Simulation summary

* Ag2Pt (P-3m1, #164): DFT (r2SCAN) volume of the conventional unit cell 48.99 Å³, number of formula units Z 1, volume per atom 16.33 Å³